| crystal | space group | case | theory | remark | result |
|---|---|---|---|---|---|
| CrZrSnO6 | P42nm | - | r²SCAN+U | - | volume per atom 11.5 Å3/atom |
| manganese scandium fluoride (MnScF7) | P21 | - | r²SCAN+U | - | mean net atomic charge of Mn from Bader analysis 2.31 e; mean net atomic charge of Sc from Bader analysis 2.32 e; mean net atomic charge of F from Bader analysis -0.66 e |
| Pt4S2Se5Te | P3m1 | - | rVV10 | - | lowest zone-center optical phonon frequency (negative if imaginary) 22.16 cm^-1 |
| film of gold (111) [Fm-3m] on barium peroxide (001) [I4/mmm] | - | - | r²SCAN+rVV10 with HSE06 band edges | this method failed a lab check: a barrier's change between two metals on one substrate | n-type Schottky barrier 2.51 eV; p-type Schottky barrier 1.34 eV |
| zirconia (001) [P42/nmc] covered by molybdenum phosphide (10-10) [P-6m2] | - | - | r²SCAN+rVV10 | - | shortest distance across the interface 1.65 angstrom; dipole potential step across the interface 0.77 eV |
| Zr-Ni compound Zr4Ni | P-1 | - | DFT (r2SCAN) | - | formation energy per atom -0.14 eV per atom |
| WFe4Pt5 | P4/mmm | - | DFT (r2SCAN) | - | EFG asymmetry parameter η at the W site 0.00 |
| potassium thallium zinc arsenide (KTlZn2As2) | P-3m1 | - | r²SCAN-L | - | formation energy per atom -0.37 eV per atom |
| Ru-Ni-Co compound RuNiCo4 | C2/m | - | hybrid DFT (HSE06) | - | magnetization M 1.76 μB/atom |
| ClO2SbSr | P21/m | - | r²SCAN+rVV10 | - | formation energy per atom -2.34 eV per atom |
| HgS6Se2Zn7 | P3m1 | - | PET-OMat-S (machine-learned potential) | without LO-TO splitting | highest optical phonon frequency at Γ 321 cm^-1 |
| zinc-blende AlN | - | at a temperature of 300 K | DFT (r2SCAN) | - | 50% thermal conductivity accumulation frequency 233 cm^-1; 90% thermal conductivity accumulation frequency 402 cm^-1 |